Simulation summary

* monoclinic GaS2Tl: r2SCAN calculated electronic band gap 2.04 eV; vs expt.: band gap 2.45 eV (direct)
* Ti2MoSb (P4/mmm): PBEsol wavenumber of the lowest-lying optical phonon at the Brillouin zone centre (negative if imaginary) 133.4 1/cm, phonon-limited basal-plane resistivity at 300 K 40.77 uOhm cm, e-ph resistivity at 300 K (I ∥ c) 27.69 uOhm cm, electron-phonon coupling constant λ 0.512, conduction-electron mean free path at 300 K 3.517 nm
* tetragonal MgTi2 (I4/mmm, No. 139): MS0 electronic DOS in a window of about ±0.2 eV centered on the Fermi energy 0.582 states/eV per atom, average electron speed at the Fermi level 2.547 10⁵ m/s
* orthorhombic MnPd3Pt (Cmcm, No. 63): r2SCAN ΔH_f -0.25 eV per atom
* tetragonal Al2Cu5Mn (P4/mmm, No. 123): r2SCAN Mn 3d PDOS per atom integrated over occupied states 5.6, centroid of the occupied Mn 3d PDOS (E_F = 0) -3.19 eV, Cu 3d PDOS per atom integrated over occupied states 9.7, centroid of the occupied Cu 3d PDOS (E_F = 0) -3.59 eV, Al 3p PDOS per atom integrated over occupied states 2.9, centroid of the occupied Al 3p PDOS (E_F = 0) -3.81 eV
* Sr6YAl(BO3)6 (R-3): r2SCAN valence-band separation E_v1 − E_v2 0.00 eV
* tetragonal In2SSn (I-42d, No. 122): r2SCAN+rVV10 ΔH_f -0.28 eV per atom
* triclinic SScSe (P-1, No. 2): r2SCAN shifted to the HSE06 gap static refractive index n(0) 2.97, high-frequency dielectric constant ε_∞ 8.82, index of refraction at 589 nm 3.93, Δn(λ → ∞) 0.647, birefringence Δn at 589 nm 2.227, direct absorption edge (α = 1 μm⁻¹) 1.99 eV
* MoO4Zn, Cd substitutional on Zn in a sheet, 1 in 6: HISS (remark: doubtful) VBM depth below vacuum 9.33 eV
* CsRbWSe4 (P21/m): r2SCAN+rVV10 absolute value of eQV_zz/h at the rubidium nucleus 8.16 MHz, maximum rubidium nuclear quadrupole resonance (NQR) frequency 4.46 MHz, W-site V_zz -2.31 ×10²¹ V/m², η_Q(W) 0.94
* orthorhombic F8Rb2Xe (Imm2, No. 44): r2SCAN r2SCAN E_g w/o SOC 3.57 eV
* Y4GeTe2S (P2/m): r2SCAN+rVV10 ΔH_f -1.71 eV per atom